DFT results

r2SCAN gives Na<sub>3</sub>AgSn<sub>2</sub>O<sub>6</sub> [C2/m] a total magnetic moment per formula unit of 0.00 μB.
PBEsol predicts that MnSn<sub>6</sub> [Cmcm] (remark: another spin order may be lower) has a total spin moment of 3.06 μB/formula unit.
r2SCAN predicts that TiSi2O6 [C2/c] has a magnetic moment of 0.00 μB/formula unit.
r2SCAN predicts that Li<sub>15</sub>Sn<sub>2</sub>Si [P6/mmm] has a net magnetic moment of 2.55 μB per formula unit.
optB86b-vdW gives PdFe [Pm-3m] (remark: not the ground state) a total spin moment of 3.37 μB per formula unit.
PBEsol predicts that Cs<sub>2</sub>InCrI<sub>3</sub>Cl<sub>3</sub> [Fmm2] (remark: another spin order may be lower) has a magnetic moment of 3.0 μB/formula unit.
r2SCAN gives NiCuHg<sub>4</sub> [P4/mmm] a magnetic moment of 0.00 μB/formula unit.
r2SCAN gives La<sub>5</sub>IrSe<sub>4</sub> [I4/m] a magnetic moment of 0.00 μB per formula unit.